Compound & Symmetry & Functional & Result \\
\hline
EuMg2 & P63/mmc & DFT-r2SCAN & electric field gradient V$_{zz}$ at Eu 2.34 ×10²¹ V/m²; EFG asymmetry (Eu) 0.45; Eu quadrupolar coupling constant C$_{Q}$ (absolute value) 51.2 MHz; highest nuclear quadrupole resonance frequency of europium 14.8 MHz \\
orthorhombic BaAg$_{3}$Al$_{2}$ & Cmcm & DFT-r2SCAN & electric field gradient V$_{zz}$ at Ba -8.15 ×10²¹ V/m²; EFG asymmetry (Ba) 0.27; Ba quadrupolar coupling constant C$_{Q}$ (absolute value) 46.5 MHz; highest nuclear quadrupole resonance frequency of barium 23.5 MHz; electric field gradient V$_{zz}$ at Al -0.75 ×10²¹ V/m²; EFG asymmetry (Al) 0.16 \\
tetragonal Ca$_{2}$MgAu$_{4}$Sn$_{3}$ & P$\bar{4}$m2 & DFT-r2SCAN & electric field gradient V$_{zz}$ at Ca 0.85 ×10²¹ V/m²; EFG asymmetry (Ca) 0.54; Ca quadrupolar coupling constant C$_{Q}$ (absolute value) 0.841 MHz; highest nuclear quadrupole resonance frequency of calcium 0.175 MHz; electric field gradient V$_{zz}$ at Mg 0.21 ×10²¹ V/m²; EFG asymmetry (Mg) 0.00 \\
K3TlCu2F9 & C2 & r²SCAN+U & electric field gradient V$_{zz}$ at Tl 5.62 ×10²¹ V/m²; EFG asymmetry (Tl) 0.35; electric field gradient V$_{zz}$ at Cu -21.5 ×10²¹ V/m²; EFG asymmetry (Cu) 0.68; Cu quadrupolar coupling constant C$_{Q}$ (absolute value) 114 MHz; highest nuclear quadrupole resonance frequency of copper 61.5 MHz \\
Ag4SeF3 & I4/mmm & DFT-r2SCAN & electric field gradient V$_{zz}$ at Se 6.49 ×10²¹ V/m²; EFG asymmetry (Se) 0.00 \\
monoclinic RbRaNbS$_{4}$ & P2$_{1}$/m & r²SCAN+rVV10 & electric field gradient V$_{zz}$ at Nb -3.83 ×10²¹ V/m²; EFG asymmetry (Nb) 0.04; Nb quadrupolar coupling constant C$_{Q}$ (absolute value) 29.6 MHz; highest nuclear quadrupole resonance frequency of niobium 4.93 MHz \\
monoclinic lanthanum zinc pentaborate & P2$_{1}$/c & DFT-r2SCAN & electric field gradient V$_{zz}$ at La -15.9 ×10²¹ V/m²; EFG asymmetry (La) 0.35; La quadrupolar coupling constant C$_{Q}$ (absolute value) 79.3 MHz; highest nuclear quadrupole resonance frequency of lanthanum 16.8 MHz; electric field gradient V$_{zz}$ at Zn 6.23 ×10²¹ V/m²; EFG asymmetry (Zn) 0.28 \\
orthorhombic CsRb$_{2}$CaCl$_{5}$ & Immm & r²SCAN+rVV10 & electric field gradient V$_{zz}$ at Cs 4.28 ×10²¹ V/m²; EFG asymmetry (Cs) 0.63; Cs quadrupolar coupling constant C$_{Q}$ (absolute value) 0.355 MHz; highest nuclear quadrupole resonance frequency of cesium 0.073 MHz; electric field gradient V$_{zz}$ at Rb -3.22 ×10²¹ V/m²; EFG asymmetry (Rb) 0.19 \\
NdPS & Pnma & DFT-r2SCAN & electric field gradient V$_{zz}$ at P -11.1 ×10²¹ V/m²; EFG asymmetry (P) 0.66 \\
triclinic C$_{14}$H$_{24}$F$_{4}$N$_{4}$Ti & P$\bar{1}$ & r²SCAN+rVV10 & electric field gradient V$_{zz}$ at Ti 5.10 ×10²¹ V/m²; EFG asymmetry (Ti) 0.21; Ti quadrupolar coupling constant C$_{Q}$ (absolute value) 30.4 MHz; highest nuclear quadrupole resonance frequency of titanium 6.50 MHz \\
FeNi2AuN & P4/mmm & DFT-r2SCAN & electric field gradient V$_{zz}$ at Fe -4.01 ×10²¹ V/m²; EFG asymmetry (Fe) 0.00; electric field gradient V$_{zz}$ at Ni 3.63 ×10²¹ V/m²; EFG asymmetry (Ni) 0.57; Ni quadrupolar coupling constant C$_{Q}$ (absolute value) 14.2 MHz; highest nuclear quadrupole resonance frequency of nickel 7.49 MHz \\
Ca3Zn2Ge4 & C2/m & DFT-r2SCAN & electric field gradient V$_{zz}$ at Zn 2.62 ×10²¹ V/m²; EFG asymmetry (Zn) 0.43; Zn quadrupolar coupling constant C$_{Q}$ (absolute value) 7.72 MHz; highest nuclear quadrupole resonance frequency of zinc 2.24 MHz \\
BaYCuTe2S & Cmcm & r²SCAN+rVV10 & electric field gradient V$_{zz}$ at Cu -0.75 ×10²¹ V/m²; EFG asymmetry (Cu) 0.38; Cu quadrupolar coupling constant C$_{Q}$ (absolute value) 3.97 MHz; highest nuclear quadrupole resonance frequency of copper 2.03 MHz; electric field gradient V$_{zz}$ at Te 11.5 ×10²¹ V/m²; EFG asymmetry (Te) 0.33 \\
monoclinic NiRh$_{6}$Ga & C2/m & DFT-r2SCAN & electric field gradient V$_{zz}$ at Ni -5.49 ×10²¹ V/m²; EFG asymmetry (Ni) 0.02; Ni quadrupolar coupling constant C$_{Q}$ (absolute value) 21.5 MHz; highest nuclear quadrupole resonance frequency of nickel 10.7 MHz; electric field gradient V$_{zz}$ at Ga -0.78 ×10²¹ V/m²; EFG asymmetry (Ga) 0.42 \\
orthorhombic Ca$_{2}$Zn$_{3}$ & Immm & DFT-r2SCAN & electric field gradient V$_{zz}$ at Ca -0.89 ×10²¹ V/m²; EFG asymmetry (Ca) 0.95; Ca quadrupolar coupling constant C$_{Q}$ (absolute value) 0.874 MHz; highest nuclear quadrupole resonance frequency of calcium 0.169 MHz \\
L10 NiPt & P4/mmm & DFT-r2SCAN & electric field gradient V$_{zz}$ at Ni 3.18 ×10²¹ V/m²; EFG asymmetry (Ni) 0.00; Ni quadrupolar coupling constant C$_{Q}$ (absolute value) 12.5 MHz; highest nuclear quadrupole resonance frequency of nickel 6.23 MHz \\
tetragonal SrCu$_{4}$Sn$_{2}$ & I4/mcm & DFT-r2SCAN & electric field gradient V$_{zz}$ at Sr 8.19 ×10²¹ V/m²; EFG asymmetry (Sr) 0.00; Sr quadrupolar coupling constant C$_{Q}$ (absolute value) 60.4 MHz; highest nuclear quadrupole resonance frequency of strontium 10.1 MHz; electric field gradient V$_{zz}$ at Cu -2.30 ×10²¹ V/m²; EFG asymmetry (Cu) 0.56 \\
trigonal holmium oxysulfide & P$\bar{3}$m1 & DFT-r2SCAN & electric field gradient V$_{zz}$ at O -1.63 ×10²¹ V/m²; EFG asymmetry (O) 0.00; O quadrupolar coupling constant C$_{Q}$ (absolute value) 1.01 MHz; highest nuclear quadrupole resonance frequency of oxygen 0.302 MHz; electric field gradient V$_{zz}$ at S 1.72 ×10²¹ V/m²; EFG asymmetry (S) 0.00 \\
monoclinic YPd$_{2}$Zn$_{2}$ & P2$_{1}$/m & DFT-r2SCAN & electric field gradient V$_{zz}$ at Y 7.59 ×10²¹ V/m²; EFG asymmetry (Y) 0.56 \\
Y3Zn2In3 & Cmcm & DFT-r2SCAN & electric field gradient V$_{zz}$ at Zn 2.69 ×10²¹ V/m²; EFG asymmetry (Zn) 0.11; Zn quadrupolar coupling constant C$_{Q}$ (absolute value) 7.93 MHz; highest nuclear quadrupole resonance frequency of zinc 2.37 MHz \\
monoclinic CAS2 & P2$_{1}$ & DFT-r2SCAN & electric field gradient V$_{zz}$ at Ca 4.74 ×10²¹ V/m²; EFG asymmetry (Ca) 0.39; Ca quadrupolar coupling constant C$_{Q}$ (absolute value) 4.67 MHz; highest nuclear quadrupole resonance frequency of calcium 0.986 MHz \\
orthorhombic Sc$_{2}$ZrNiIr$_{2}$Al$_{3}$ & Amm2 & DFT-r2SCAN & electric field gradient V$_{zz}$ at Sc 2.29 ×10²¹ V/m²; EFG asymmetry (Sc) 0.55; Sc quadrupolar coupling constant C$_{Q}$ (absolute value) 12.2 MHz; highest nuclear quadrupole resonance frequency of scandium 2.53 MHz; electric field gradient V$_{zz}$ at Zr -5.17 ×10²¹ V/m²; EFG asymmetry (Zr) 0.97 \\
Ba3Rh2RuO9 & R3m & DFT-r2SCAN & electric field gradient V$_{zz}$ at Ru 3.11 ×10²¹ V/m²; EFG asymmetry (Ru) 0.00; Ru quadrupolar coupling constant C$_{Q}$ (absolute value) 34.6 MHz; highest nuclear quadrupole resonance frequency of ruthenium 10.4 MHz \\
orthorhombic KBaI$_{2}$Br & Cmcm & r²SCAN+rVV10 & electric field gradient V$_{zz}$ at K -0.57 ×10²¹ V/m²; EFG asymmetry (K) 0.27; K quadrupolar coupling constant C$_{Q}$ (absolute value) 0.830 MHz; highest nuclear quadrupole resonance frequency of potassium 0.420 MHz; electric field gradient V$_{zz}$ at Ba -4.13 ×10²¹ V/m²; EFG asymmetry (Ba) 0.52 \\